Q: What does DFT (r2SCAN) give for GeSi5P4 [Imm2]?
A: The conventional cell volume (20 atoms) is 458.4 Å³.

Task: estimate the r²SCAN+rVV10 result for RbTmZrSe4 [P-1].
Answer: cell volume 442.3 Å³ and number of formula units Z 2

Task: estimate the r²SCAN+D4 result for ClSV [C2/m, #12].
Answer: volume of the conventional unit cell (12 atoms) 243.0 Å³ and volume per atom 20.25 Å³

Q: What does SevenNet-l3i5 (machine-learned potential) give for Al2PdRu [Fm-3m, #225]?
A: The unit cell volume (Z = 4) is 222.3 Å³.

Task: estimate the r²SCAN+rVV10 result for FFeH5Sr2 [I4mm, #107].
Answer: unit cell volume (18 atoms) 201.2 Å³ and volume per atom 11.18 Å³

Task: estimate the hybrid DFT (HSE06) result for Ni5V [Cmmm, #65].
Answer: volume of the conventional unit cell 128.0 Å³ and number of atoms in the cell 12

Q: What does DFT (r2SCAN) give for CuSc3Zn3 [Imm2, #44]?
A: The cell volume V is 250.9 Å³, the number of atoms in the cell is 14 and the volume per atom is 17.92 Å³.

Task: estimate the DFT (LDA) result for AlIr2SiSr2 [P4mm, #99].
Answer: cell volume V 133.4 Å³ and number of formula units Z 1

Q: What does DFT-PBEsol give for AlIn4P5 [Cm, #8]?
A: The unit cell volume is 485.8 Å³, the number of formula units Z is 2 and the volume per atom is 24.29 Å³.

Task: estimate the PBE+D3(BJ) result for HfN3NbZr [P3m1, #156].
Answer: volume of the unit cell (6 atoms) 67.75 Å³

Q: What does DFT (r2SCAN) give for Ir2MoRu4W [Amm2, #38]?
A: The unit cell volume is 225.9 Å³ and the number of formula units Z is 2.

Task: estimate the HISS result for NbCo [Pnma].
Answer: cell volume 217.7 Å³ and number of atoms in the cell 16

Q: What does SG4 give for Rb3CO3F [P63/m]?
A: The volume of the unit cell (16 atoms) is 305.5 Å³ and the volume per atom is 19.10 Å³.

Q: What does DFT (r2SCAN) give for Sc4Ta2C5 [P-3m1]?
A: The conventional cell volume is 145.0 Å³ and the number of atoms in the cell is 11.

Q: What does hybrid DFT (HSE06) give for MoO7SeZn2 [P21, #4]?
A: The cell volume is 317.2 Å³, the number of formula units Z is 2 and the volume per atom is 14.42 Å³.

Task: estimate the SevenNet-0 (machine-learned potential) result for Al5GaSr4 [Amm2, #38].
Answer: cell volume 604.5 Å³ and number of formula units Z 2